DFT results

compound; symmetry; functional; result; observed
Hf2NbSn; P4/mmm; r²SCAN; "shear modulus μ 54.9 GPa; E 144 GPa; Poisson ratio (ν) 0.31; volumetric mass density 11.4 g/cm³; bulk modulus B 126 GPa; elastic anisotropy (universal index) 1.0"; -
L12 Cu3Al; Pm-3m; r²SCAN; "shear modulus μ 44.7 GPa; Poisson ratio (ν) 0.37; volumetric mass density 7.48 g/cm³; bulk modulus B 152 GPa; elastic anisotropy (universal index) 8.3; bulk-to-shear modulus ratio 3.39"; -
FeGe(BO3)2; P-1; r2SCAN+U; "shear modulus μ 78.7 GPa; E 206 GPa; Poisson ratio (ν) 0.31; volumetric mass density 4.56 g/cm³; bulk modulus B 170 GPa; elastic anisotropy (universal index) 2.1"; -
WIrPt; Imm2; r²SCAN; "shear modulus μ 170 GPa; E 436 GPa; Poisson ratio (ν) 0.28; volumetric mass density 21.2 g/cm³; bulk modulus B 331 GPa; elastic anisotropy (universal index) 0.64"; -
RhIr5Al6; Cmmm; r²SCAN; "shear modulus μ 121 GPa; E 312 GPa; Poisson ratio (ν) 0.29; volumetric mass density 12.7 g/cm³; bulk modulus B 245 GPa; elastic anisotropy (universal index) 0.14"; -
In31TiTe16S32; P1; r2SCAN+rVV10; "shear modulus μ 13 GPa; E 32 GPa"; -
MoSeS; P-3m1; r2SCAN+D4; "shear modulus μ 28 GPa; E 70 GPa"; -
Pd7Zn; I4/mmm; r²SCAN; "shear modulus μ 48.9 GPa; E 134 GPa; Poisson ratio (ν) 0.37; volumetric mass density 11.4 g/cm³; bulk modulus B 179 GPa; elastic anisotropy (universal index) 1.4"; -
CaSc2Pt3; P4/mmm; r²SCAN; "shear modulus μ 40 GPa; E 108 GPa"; -
FeO; P4_2/mmc; r2SCAN+U; "shear modulus μ 25 GPa; E 71 GPa"; FeO (cubic, Fm-3m): shear modulus 46.8 GPa (single crystal, isotropic average, zero-pressure intercept of linear fit below 4.7 GPa, GHz ultrasonic interferometry)
Nb2Cr3Si; R-3m; r²SCAN; "shear modulus μ 123 GPa; E 315 GPa; Poisson ratio (ν) 0.28; volumetric mass density 7.48 g/cm³; bulk modulus B 238 GPa; elastic anisotropy (universal index) 0.06"; -
In5P3Te3; Pmm2; r2SCAN+rVV10; "shear modulus μ 23.3 GPa; E 59.7 GPa; Poisson ratio (ν) 0.28; volumetric mass density 5.31 g/cm³; bulk modulus B 46.0 GPa; elastic anisotropy (universal index) 0.90"; -
Os4Al4Ge3; P-4c2; r²SCAN; "shear modulus μ 108 GPa; E 275 GPa"; -
MgCdTe2; Cm; r2SCAN+rVV10; "shear modulus μ 13.3 GPa; E 35.9 GPa; Poisson ratio (ν) 0.35; volumetric mass density 4.79 g/cm³; bulk modulus B 40.5 GPa; elastic anisotropy (universal index) 0.99"; -
Ca4Zn3Al; R-3m; r²SCAN; "shear modulus μ 23.9 GPa; E 58.9 GPa; Poisson ratio (ν) 0.23; volumetric mass density 3.21 g/cm³; bulk modulus B 37.0 GPa; elastic anisotropy (universal index) 1.6"; -
MgCo5MnO12; P1; r2SCAN+U+rVV10; "shear modulus μ 56.6 GPa; E 142 GPa; Poisson ratio (ν) 0.26; volumetric mass density 5.01 g/cm³; bulk modulus B 71.7 GPa; elastic anisotropy (universal index) 5.9"; -
Ni6Si2P; P-62m; r²SCAN; "shear modulus μ 67.8 GPa; E 184 GPa; Poisson ratio (ν) 0.36; volumetric mass density 7.45 g/cm³; bulk modulus B 207 GPa; elastic anisotropy (universal index) 3.3"; -
Pt2SnSb; P-6m2; r²SCAN; "shear modulus μ 43.6 GPa; E 119 GPa; Poisson ratio (ν) 0.36; volumetric mass density 12.7 g/cm³; bulk modulus B 143 GPa; elastic anisotropy (universal index) 0.63"; -
DyPdPb; P-62m; r²SCAN; "shear modulus μ 41.1 GPa; E 108 GPa; Poisson ratio (ν) 0.31; volumetric mass density 11.7 g/cm³; bulk modulus B 93.5 GPa; elastic anisotropy (universal index) 0.46"; -
TaZn12; I4/mmm; r²SCAN; "shear modulus μ 63.0 GPa; E 160 GPa; Poisson ratio (ν) 0.27; volumetric mass density 8.72 g/cm³; bulk modulus B 115 GPa; elastic anisotropy (universal index) 0.23"; -
Y7Cu16IrO32; C2; r2SCAN+U; "shear modulus μ 67 GPa; E 177 GPa"; -
Al2(HPO3)3·4H2O; P2_1; r²SCAN; "shear modulus μ 20.2 GPa; E 50.7 GPa; Poisson ratio (ν) 0.26; volumetric mass density 2.14 g/cm³; bulk modulus B 30.4 GPa; elastic anisotropy (universal index) 3.3"; -
Sr2Cu3; P-3m1; r2SCAN+rVV10; "shear modulus μ 16.4 GPa; E 42.8 GPa; Poisson ratio (ν) 0.30; volumetric mass density 4.59 g/cm³; bulk modulus B 33.7 GPa; elastic anisotropy (universal index) 2.3"; -
Mg3Zn2Ga; P4/mmm; r²SCAN; "shear modulus μ 21.9 GPa; E 58.0 GPa; Poisson ratio (ν) 0.33; volumetric mass density 4.25 g/cm³; bulk modulus B 56.1 GPa; elastic anisotropy (universal index) 2.6"; -